Formula & Space group & System & Theory & Remark & Result \\
\hline
In3AsSe3 & Pmn21 & - & GW (G₀W₀@r2SCAN) & - & calculated E$_{g}$ 1.20 eV \\
cubic boron nitride & - & O$_{N}$ center & r2SCAN with HSE06 band edges & further charges may be stable & unpaired electron number in the q = +1 state 0.00; unpaired electron number in the q = 0 state 1 \\
lead(II) titanate (PbTiO$_{3}$) & R$\bar{3}$, rhombohedral & at 300 kelvin & r2SCAN+rVV10 & - & frequency below which phonons contribute 50% of κ$_{L}$ 39 cm⁻¹; frequency below which phonons contribute 90% of κ$_{L}$ 225 cm⁻¹ \\
ordered In$_{1.5}$Ga$_{0.5}$O$_{3}$ & Ia$\bar{3}$, cubic & - & DFT-r2SCAN & - & Ga quadrupolar coupling magnitude 13.6 MHz; highest nuclear quadrupole resonance frequency of gallium 6.82 MHz; V$_{zz}$ at the O nucleus 3.02 ×10²¹ V/m²; O quadrupolar asymmetry parameter η$_{Q}$ 0.92; O quadrupolar coupling magnitude 1.87 MHz; highest nuclear quadrupole resonance frequency of oxygen 0.500 MHz \\
Al$_{2}$Ni$_{3}$Te$_{2}$ (0001) & R$\bar{3}$m, rhombohedral & NSP calculation & DFT-PBEsol & - & work function 3.89 eV \\
ordered RbPbAs$_{0.5}$P$_{0.5}$ & P3m1, trigonal & - & r2SCAN+rVV10 & - & V$_{zz}$ at the As nucleus -7.13 ×10²¹ V/m²; As quadrupolar asymmetry parameter η$_{Q}$ 0.00; As quadrupolar coupling magnitude 53.6 MHz; highest nuclear quadrupole resonance frequency of arsenic 26.8 MHz; V$_{zz}$ at the P nucleus -4.37 ×10²¹ V/m²; P quadrupolar asymmetry parameter η$_{Q}$ 0.00 \\
Pd$_{3}$MgB & P4/mbm, tetragonal & - & DFT-r2SCAN & - & Re(ε) at 633 nm -6.0; imaginary part of the dielectric constant at a wavelength of 633 nm 21 \\
NbBiSe$_{4}$ & P$\bar{1}$, triclinic & - & r2SCAN+rVV10 & - & calculated E$_{g}$ 0.86 eV \\
Ca$_{2}$CN$_{2}$F$_{2}$ & P$\bar{3}$m1, trigonal & - & DFT-r2SCAN & - & B/G 4.07; longitudinal wave velocity 6.36 km s⁻¹; S-wave velocity V$_{S}$ 2.73 km s⁻¹; v$_{m}$ 3.09 km s⁻¹; Debye temperature 380 K; minimum lattice thermal conductivity 1.1 W/m·K \\
AgLaBaSe$_{2}$S & Cmcm, orthorhombic & at 600 kelvin & r2SCAN+rVV10 & - & frequency ω at which the normalized cumulative κ$_{L}$ of 100 nm grains reaches 50% 44 cm⁻¹; frequency ω at which the normalized cumulative κ$_{L}$ of 100 nm grains reaches 90% 114 cm⁻¹ \\
YScAl4 & F-43m & (110) surface, ending in half a plane of Al over YScAl2 & DFT-r2SCAN & - & shift of the outer Al atoms toward the vacuum, relative to the slab midplane -0.15 Å \\
Sm4Co3Ga16 & P4/mmm & - & DFT-r2SCAN & - & Sm 5d PDOS per atom integrated over occupied states 2.5; DOS-weighted average of E − E$_{F}$ over occupied Sm 5d states -2.83 eV; Co 3d PDOS per atom integrated over occupied states 8.0; DOS-weighted average of E − E$_{F}$ over occupied Co 3d states -1.65 eV; Ga 4s PDOS per atom integrated over occupied states 1.1; DOS-weighted average of E − E$_{F}$ over occupied Ga 4s states -6.42 eV \\
NiHfSc & P4/nmm, tetragonal & cell parameters taken from YHfNi & DFT-PBEsol & - & calculated E$_{g}$ 0.00 eV \\
huebnerite manganese tungsten oxide & - & at 300 kelvin & r2SCAN+U & - & median group velocity v$_{g}$ of the heat carriers in the direction of maximum thermal conductivity 2.0 km s⁻¹; median heat-carrier lifetime in the most thermally conductive direction 7.4 ps \\
Sn2Ge3 & C2/m & - & DFT-PBEsol & - & atomic volume 27.3 Å³/atom \\
C$_{8}$H$_{8}$CoN$_{4}$O$_{2}$S$_{2}$ & P2$_{1}$/c, monoclinic & - & r2SCAN+rVV10 & - & V$_{zz}$ at the Co nucleus -14.0 ×10²¹ V/m²; Co quadrupolar asymmetry parameter η$_{Q}$ 0.34; Co quadrupolar coupling magnitude 142 MHz; highest nuclear quadrupole resonance frequency of cobalt 30.1 MHz; V$_{zz}$ at the O nucleus 25.4 ×10²¹ V/m²; O quadrupolar asymmetry parameter η$_{Q}$ 0.56 \\